{"compound": "ordered Sn0.125Si0.375Ge0.5", "space_group": "No. 215", "method": "DFT (LDA)", "V/N [Å3/atom]": 23}